Computed values

r2SCAN shifted to the HSE06 gap run on LiSr2IO6 (space group Fm-3m, No. 225) finished: long-wavelength refractive index = 1.83, ε_inf = 3.36, RI at 589 nm = 1.86, Abbe number Vd = 52, lowest photon energy with direct absorption coefficient α_dir ≥ 1 μm⁻¹ = 5.51 eV, calculated onset energy in excess of the band gap Eg = 1.01 eV
r2SCAN+rVV10 shifted to the HSE06 gap run on C8H5LiO4 (space group P21/c, No. 14) finished: long-wavelength refractive index = 1.80, ε_inf = 3.25, RI at 589 nm = 1.86, birefringence Δn at long wavelengths = 0.438, Δn(589 nm) = 0.497, Abbe number Vd = 20
r2SCAN+rVV10 shifted to the HSE06 gap run on C9H12Cl2NO4P (space group P-1, No. 2) finished: long-wavelength refractive index = 1.79, ε_inf = 3.19, RI at 589 nm = 1.86, birefringence Δn at long wavelengths = 0.451, Δn(589 nm) = 0.584, Abbe number Vd = 11
r2SCAN shifted to the HSE06 gap run on Ra3Mo2O6N2 (space group R-3m, No. 166) finished: long-wavelength refractive index = 2.05, ε_inf = 4.21, RI at 589 nm = 2.11, birefringence Δn at long wavelengths = 0.213, Δn(589 nm) = 0.244, Abbe number Vd = 28